Calculated properties

Compound, Symmetry, Theory, Result
tetragonal BeP2N4, "I-4, No. 82", r2SCAN, shear modulus of elasticity 145 GPa; Young's modulus 347 GPa
triclinic CdC7H2O6·3H2O, "P1, No. 1", r2SCAN, shear modulus of elasticity 13.7 GPa; Young's modulus 35.7 GPa; Poisson's ratio 0.30; crystal density 2.42 g/cm3; incompressibility K 20.0 GPa; universal anisotropy index A^U 4.8